Simulation summary

formula, symmetry, theory, remark, result
Hf2MoTiO8, "C222, no. 21", r²SCAN, another spin order may be lower, total spin moment 2.00 μB per formula unit
V5BO9, "Cmc21, no. 36", r²SCAN, other calculations of this phase find no net moment, total magnetic moment per formula unit 10.01 μB
Sc6TeO12, "R-3, no. 148", HSE06, -, net moment 0.00 μB per formula unit
Ca2LaMn2FeO9, "P-3c1, no. 165", r2SCAN+U, -, net magnetic moment per formula unit 0.00 μB
Mn2P5O15, "P2/c, no. 13", r2SCAN+U, the magnetic order is undecided, total spin moment per formula unit 9.00 μB
Sc2In3, "P4/m, no. 83", LDA, -, magnetic moment per formula unit 0.00 μB
NiB3C, "P21/c, no. 14", PBE, -, total spin moment per formula unit 0.00 μB
PbHfO3, "I4/m, no. 87", HSE06, -, net magnetic moment 0.00 μB/formula unit